Computed values

compound  space group  functional  result
orthorhombic CaAlF$_{5}$  P2$_{1}$2$_{1}$2$_{1}$  r2SCAN + spin-orbit coupling  energy separation of the spin-split valence bands 1 meV; spin splitting Δ$_{CB}$ 0.00 meV
tetragonal NaTl$_{2}$PSe$_{4}$  I$\bar{4}$2m  r2SCAN + spin-orbit coupling  energy separation of the spin-split valence bands 0.00 meV; k-linear spin-splitting coefficient of the valence band 0.15 eV Å; spin splitting Δ$_{CB}$ 45 meV; coefficient α of the linear-in-k spin splitting in the conduction band 0.50 eV Å
monoclinic LiAc$_{2}$NbO$_{6}$  P2$_{1}$/c  r2SCAN + spin-orbit coupling  energy separation of the spin-split valence bands 0.00 meV; k-linear spin-splitting coefficient of the valence band 0.00 eV Å; spin splitting Δ$_{CB}$ 0.00 meV; coefficient α of the linear-in-k spin splitting in the conduction band 0.00 eV Å
trigonal GaGeSbSe  P3m1  r2SCAN + spin-orbit coupling  energy separation of the spin-split valence bands 97 meV; spin splitting Δ$_{CB}$ 33 meV; coefficient α of the linear-in-k spin splitting in the conduction band 0.68 eV Å
NaSr3Br7  Cmcm  r2SCAN + spin-orbit coupling  energy separation of the spin-split valence bands 0.00 meV; k-linear spin-splitting coefficient of the valence band 0.00 eV Å; spin splitting Δ$_{CB}$ 0.00 meV; coefficient α of the linear-in-k spin splitting in the conduction band 0.00 eV Å
monoclinic C$_{6}$H$_{14}$N$_{8}$O$_{10}$S  C2/c  r2SCAN + spin-orbit coupling  energy separation of the spin-split valence bands 0.00 meV; k-linear spin-splitting coefficient of the valence band 0.00 eV Å; spin splitting Δ$_{CB}$ 0.00 meV; coefficient α of the linear-in-k spin splitting in the conduction band 0.00 eV Å
monoclinic AgZnPO$_{4}$  P2$_{1}$/c  r2SCAN + spin-orbit coupling  energy separation of the spin-split valence bands 0.00 meV; k-linear spin-splitting coefficient of the valence band 0.00 eV Å; spin splitting Δ$_{CB}$ 0.00 meV; coefficient α of the linear-in-k spin splitting in the conduction band 0.00 eV Å
orthorhombic BaLaCuSe$_{3}$  Pnma  r2SCAN + spin-orbit coupling  energy separation of the spin-split valence bands 0.00 meV; k-linear spin-splitting coefficient of the valence band 0.00 eV Å; spin splitting Δ$_{CB}$ 0.00 meV; coefficient α of the linear-in-k spin splitting in the conduction band 0.00 eV Å
OI-HfO$_{2}$  -  r2SCAN + spin-orbit coupling  energy separation of the spin-split valence bands 0.00 meV; k-linear spin-splitting coefficient of the valence band 0.00 eV Å; spin splitting Δ$_{CB}$ 0.00 meV; coefficient α of the linear-in-k spin splitting in the conduction band 0.00 eV Å
orthorhombic C$_{14}$H$_{20}$CaO$_{2}$  Fdd2  r2SCAN + spin-orbit coupling  energy separation of the spin-split valence bands 0.00 meV; spin splitting Δ$_{CB}$ 0.00 meV
tetragonal Cs$_{2}$K$_{5}$O$_{2}$Cl$_{3}$  I4/mmm  r2SCAN + spin-orbit coupling  energy separation of the spin-split valence bands 0.00 meV; k-linear spin-splitting coefficient of the valence band 0.00 eV Å; spin splitting Δ$_{CB}$ 0.00 meV; coefficient α of the linear-in-k spin splitting in the conduction band 0.00 eV Å
triclinic C$_{17}$H$_{11}$NO  P$\bar{1}$  r2SCAN + spin-orbit coupling  energy separation of the spin-split valence bands 0.00 meV; k-linear spin-splitting coefficient of the valence band 0.00 eV Å; spin splitting Δ$_{CB}$ 0.00 meV; coefficient α of the linear-in-k spin splitting in the conduction band 0.00 eV Å
RbK2AgO2  Pnnm  r2SCAN + spin-orbit coupling  energy separation of the spin-split valence bands 0.00 meV; k-linear spin-splitting coefficient of the valence band 0.00 eV Å; spin splitting Δ$_{CB}$ 0.00 meV; coefficient α of the linear-in-k spin splitting in the conduction band 0.00 eV Å
monoclinic SrSnGeO$_{5}$  C2/c  r2SCAN + spin-orbit coupling  energy separation of the spin-split valence bands 0.00 meV; k-linear spin-splitting coefficient of the valence band 0.00 eV Å; spin splitting Δ$_{CB}$ 0.00 meV; coefficient α of the linear-in-k spin splitting in the conduction band 0.00 eV Å
monoclinic SrPtH$_{3}$  C2/c  r2SCAN + spin-orbit coupling  energy separation of the spin-split valence bands 0.00 meV; k-linear spin-splitting coefficient of the valence band 0.00 eV Å; spin splitting Δ$_{CB}$ 0.00 meV; coefficient α of the linear-in-k spin splitting in the conduction band 0.00 eV Å
triclinic C$_{12}$H$_{11}$NO$_{3}$  P$\bar{1}$  r2SCAN + spin-orbit coupling  energy separation of the spin-split valence bands 0.00 meV; k-linear spin-splitting coefficient of the valence band 0.00 eV Å; spin splitting Δ$_{CB}$ 0.00 meV; coefficient α of the linear-in-k spin splitting in the conduction band 0.00 eV Å